Computed values

Within r²SCAN+U, the (1 1 0) face of tetragonal Bi2NiO6 [#136] is found to have an adsorption energy for CO bound to a cationic metal or metalloid centre of -0.43 eV.